| Compound | Space group | System | Method | Line resistivity at 8 nm linewidth and 300 K (square cross-section, r2SCAN with any spin-orbit coupling correction) [micro-ohm cm] |
|---|---|---|---|---|
| TiCu4Si | #63 | spin-orbit: if heavy | DFT (r2SCAN) | 22.8 |